{"compound": "C6H12CaMnO12(10-1) surface", "space_group": "C2/c", "system": "terminated by H (out of 3 H) over 2 H (out of 3 H) and C", "method": "r²SCAN+U+rVV10", "change in distance of the outermost H atoms from the slab midplane on relaxation [Å]": -0.11}
{"compound": "C2H8Br3CuNO(011) surface", "space_group": "P-1", "system": "terminated by Cu over OH", "method": "r²SCAN+rVV10", "change in distance of the outermost Cu atoms from the slab midplane on relaxation [Å]": -1.05}
{"compound": "MgV3O7(110) surface", "space_group": "Pnma", "system": "terminated by O over V and 2 O", "method": "r²SCAN+U", "change in distance of the outermost O atoms from the slab midplane on relaxation [Å]": -0.07}
{"compound": "AgZn2InS4", "space_group": "I-42m", "system": "(101) surface, ending in half a plane of Ag over S", "method": "r2SCAN", "change in distance of the outermost Ag atoms from the slab midplane on relaxation [Å]": -0.79}
{"compound": "ThIn3", "space_group": "Pm-3m", "system": "(111) surface, ending in ThIn3 over ThIn3", "method": "r2SCAN", "change in distance of the outermost Th atoms from the slab midplane on relaxation [Å]": -0.18, "change in distance of the outermost In atoms from the slab midplane on relaxation [Å]": 0.13}
{"compound": "α-YSF", "space_group": "P4/nmm", "system": "(001) surface, ending in S over Y", "method": "r2SCAN", "change in distance of the outermost S atoms from the slab midplane on relaxation [Å]": 0.08}
{"compound": "SrPdGa3(001) surface", "space_group": "Cmcm", "system": "terminated by a half layer of Ga over SrPdGa", "method": "r2SCAN", "change in distance of the outermost Ga atoms from the slab midplane on relaxation [Å]": -0.17}
{"compound": "EuNi2P4(010) surface", "space_group": "Fddd", "system": "terminated by 2 P over EuNi2", "method": "r2SCAN", "change in distance of the outermost P atoms from the slab midplane on relaxation [Å]": 0.07}
{"compound": "ZnAs2", "space_group": "P21/c", "system": "(110) surface, ending in 2 Zn over As", "method": "r2SCAN", "change in distance of the outermost Zn atoms from the slab midplane on relaxation [Å]": -0.49}
{"compound": "SnSiS3(100) surface", "space_group": "P2_1/c", "system": "terminated by a half layer of S over Si", "method": "r²SCAN+rVV10", "change in distance of the outermost S atoms from the slab midplane on relaxation [Å]": 0.06}
{"compound": "MnRhSi(101) surface", "space_group": "Pnma", "system": "terminated by MnSi over Mn", "method": "r2SCAN", "change in distance of the outermost Mn atoms from the slab midplane on relaxation [Å]": -0.12, "change in distance of the outermost Si atoms from the slab midplane on relaxation [Å]": -0.01}
{"compound": "LaSbO4(001) surface", "space_group": "P2_1/c", "system": "terminated by O over LaO", "method": "r2SCAN", "change in distance of the outermost O atoms from the slab midplane on relaxation [Å]": -0.01}
{"compound": "LaAs2", "space_group": "P21/c", "system": "(102) surface, ending in LaAs2 over LaAs2", "method": "r²SCAN+rVV10", "change in distance of the outermost La atoms from the slab midplane on relaxation [Å]": -0.13}